Simulation summary

With r2SCAN+rVV10, we obtain for the (110) surface plane of orthorhombic trifluorosulfonium tetrafluoroborate (space group Pnma, #62) (remark: perhaps lowered by a distortion) a surface energy of 0.06 J/m2.